* PdCo (R3̄m): MEAM (force field) (remark: not the ground state) unit-cell volume (hexagonal axes) 78.96 Å³, number of atoms in the cell 6
* V₃Cu₂ (I4/mmm): r2SCAN meta-GGA unit-cell volume (Z = 2) 125.4 Å³
* ScCdNi₄ (F4̄3m): mBEEF unit-cell volume 315.5 Å³, number of formula units Z 4
* YNiSn₃ (I4/mmm): r2SCAN meta-GGA unit-cell volume (20 atoms) 461.8 Å³, volume per atom 23.09 Å³
* BaS₃ (barium trisulfide) (P4̄2₁m): r²SCAN+rVV10 unit-cell volume 196.6 Å³, number of atoms in the cell 8
* YbTiWO₆ (P4mm): PET-OMat-S (machine-learned potential) unit-cell volume (Z = 1) 117.9 Å³, volume per atom 13.10 Å³
* Ba₄RhSe (C2/m): r²SCAN+rVV10 unit-cell volume (Z = 2) 549.8 Å³, volume per atom 45.82 Å³
* BaPb3 (R-3m): DFT (PBEsol) unit-cell volume (hexagonal axes) 1176 Å³, number of formula units Z 9, volume per atom 32.67 Å³